Calculated properties

When CaNi3 intermetallic (R-3m, no. 166) is calculated with OFR2, the ΔEf is -0.06 eV/atom.
We ran r²SCAN on Hf2ON2 (P2/c, no. 13) and found that its ΔEf is -2.37 eV/atom.